{"formula": "CaTiO₃ (calcium titanate)", "sg": "P4mm", "xc": "CHGNet 0.3.0 (machine-learned potential)", "unit cell volume [Å³]": 63.53, "number of formula units Z": 1, "volume per atom [Å³]": 12.71}
{"formula": "CoRuCl₆", "sg": "R3̄", "xc": "r²SCAN+U", "unit cell volume (hexagonal axes) [Å³]": 506.9, "number of atoms in the cell": 24}